First-principles data

BiNbO4 (P-1) by DFT-PBEsol => mean electronic relative permittivity 6.594, long-wavelength refractive index (mean over directions) 2.568
MgCd2WO6 (R3, No. 146), at 7.5 GPa by r²SCAN+D3(BJ)-ATM => mean electronic relative permittivity 4.949, long-wavelength refractive index (mean over directions) 2.225, birefringence (extraordinary less ordinary index) -0.033
InGaAl2O6 (Cm, No. 8) by r²SCAN+D3(BJ) => mean electronic relative permittivity 3.605, long-wavelength refractive index (mean over directions) 1.899
K6PbGeSe6 (Cm, No. 8) by DFT (r2SCAN) => mean electronic relative permittivity 4.439, long-wavelength refractive index (mean over directions) 2.107
YInS3 (R3c, No. 161) by DFT-PBEsol => mean electronic relative permittivity 7.855, long-wavelength refractive index (mean over directions) 2.803, birefringence (extraordinary less ordinary index) -0.006
MgBiAsO4 (Cm, No. 8) by DFT (LDA) => mean electronic relative permittivity 4.705, long-wavelength refractive index (mean over directions) 2.169
MgTiF6 (Fm-3m, No. 225) by DFT (LDA) => mean electronic relative permittivity 2.248, long-wavelength refractive index (mean over directions) 1.499, birefringence (extraordinary less ordinary index) 0.000
K2CaPbO4 (P2/m, No. 10) by DFT (LDA) (remark: doubtful) => mean electronic relative permittivity 4.206, long-wavelength refractive index (mean over directions) 2.051
MgCd3S3Se (Pm, No. 6) by r²SCAN+D3(BJ)-ATM => mean electronic relative permittivity 5.135, long-wavelength refractive index (mean over directions) 2.266
MgPo (F-43m) by DFT (LDA) (remark: doubtful) => mean electronic relative permittivity 7.132, long-wavelength refractive index (mean over directions) 2.671
ScSb2Se4Br (C2/m) by DFT-PBEsol (remark: doubtful) => mean electronic relative permittivity 11.98, long-wavelength refractive index (mean over directions) 3.461
Na5CuSb2 (R-3m, No. 166) by DFT-PBEsol (remark: doubtful) => mean electronic relative permittivity 9.745, mean lattice thermal conductivity at 300 K 0.636 W/(m K), lattice thermal conductivity across the c axis at 300 K 0.586 W/(m K), mean lattice thermal conductivity at 300 K with a single isotope of each element 0.636 W/(m K), long-wavelength refractive index (mean over directions) 3.122
Na4Be4As3P (I4mm, No. 107) by DFT (r2SCAN) => mean electronic relative permittivity 7.143, long-wavelength refractive index (mean over directions) 2.673
RbNaCdO2 (C2/m, No. 12) by r²SCAN+D3(BJ) => mean electronic relative permittivity 3.552, long-wavelength refractive index (mean over directions) 1.885
LiTaIrAl (F-43m), +4.5% biaxial strain in the (001) plane by r²SCAN+D3(BJ) (remark: doubtful) => mean electronic relative permittivity 19.59, long-wavelength refractive index (mean over directions) 4.426
CaSn2Se3 (Immm, No. 71) by DFT-PBEsol (remark: doubtful) => mean electronic relative permittivity 19.62, long-wavelength refractive index (mean over directions) 4.430